Sn2Cu2Ca [C2/m, monoclinic]
functional: r2SCAN+rVV10
total magnetic moment per formula unit: 0.00 μB